Calculated properties

Zn3Sb2 (trizinc diantimonide) (space group C2/m, no. 12) by r2SCAN => unit cell volume (Z = 4) 506.9 Å³
stannite Cu2CdGeSe4 (space group I-42m) by PET-MAD-S 1.6+D3(BJ) (machine-learned potential) => unit cell volume 363.4 Å³, number of formula units Z 2
Pb2Cd2SeTe3 (space group Amm2, no. 38) by PBEsol => unit cell volume 611.5 Å³, number of atoms in the cell 16, volume per atom 38.22 Å³
Zr3HfBa6O14 (space group Amm2, no. 38) by PBEsol => unit cell volume 753.0 Å³, number of atoms in the cell 48
ScLaB2O6 (space group R-3, no. 148) by MACE-MPA-0 (machine-learned potential) => unit cell volume (hexagonal axes, Z = 3) 361.4 Å³
CsCl-type iron monoaluminide by PBE => unit cell volume (2 atoms) 23.74 Å³
EuTh4As5 (space group C2/m) by r²SCAN+rVV10 => unit cell volume 542.2 Å³, number of atoms in the cell 20
Sc2N (space group I4_1/amd, no. 141) by r²SCAN+D3(BJ)-ATM => unit cell volume (12 atoms) 189.7 Å³, volume per atom 15.81 Å³
BaPt3Al2 (space group P6/mmm) by PBE => unit cell volume 116.2 Å³, number of atoms in the cell 6
InAu4 (space group Imma, no. 74) by PBEsol => unit cell volume (Z = 4) 360.3 Å³
PdCoSi2 (space group P4mm, no. 99) by PBE => unit cell volume 51.57 Å³, number of atoms in the cell 4, volume per atom 12.89 Å³
vysotskite (PdS) (space group P42/m) by r2SCAN => unit cell volume (16 atoms) 277.9 Å³
Be2LiBO4 (space group Pc, no. 7) by r2SCAN => unit cell volume (Z = 2) 111.7 Å³
Pb6STe2Se3 (space group C2/m, no. 12) by PBEsol => unit cell volume 704.2 Å³, number of atoms in the cell 24
CsLi2TaS4 (space group I-42m) by r2SCAN => unit cell volume (Z = 2) 423.2 Å³
PdCd (space group P4/mmm) by r²SCAN+rVV10 => unit cell volume (Z = 1) 33.34 Å³, volume per atom 16.67 Å³
GaAl2In3Sb6 (space group C2/m, no. 12) by r2SCAN => unit cell volume 620.6 Å³, number of atoms in the cell 24
simple cubic elemental bismuth by r²SCAN+rVV10 => unit cell volume 33.81 Å³, number of atoms in the cell 1
YBa5C6 (space group C2/m, no. 12) by PBEsol => unit cell volume 536.9 Å³, number of formula units Z 2, volume per atom 22.37 Å³
SrPtTl2 (space group Cmcm) by PBE => unit cell volume 426.2 Å³, number of atoms in the cell 16
V2Se3 (space group R-3c, no. 167) by HSE06 (remark: not the ground state; doubtful) => unit cell volume (hexagonal axes, Z = 6) 551.5 Å³
WSiC2 (space group Pmc2_1, no. 26) by r2SCAN => unit cell volume (Z = 2) 88.86 Å³
Mn5Co6Si (space group Immm) by r2SCAN => unit cell volume 270.5 Å³, number of atoms in the cell 24
PtRuCaSi2 (space group I-4m2, no. 119) by PBEsol => unit cell volume (10 atoms) 166.0 Å³, volume per atom 16.60 Å³